formula	symmetry	method	result
tetragonal Bi1 Ti2	I4/mmm	DFT-r2SCAN	average atomic basin volume of titanium from Bader analysis 14.9 Å³; average atomic basin volume of bismuth from Bader analysis 28.2 Å³
tetragonal Au4 Ca1 Cd2	I4/mmm	PBEsol + SOC	high-energy cut-off of the phonon spectrum 26 meV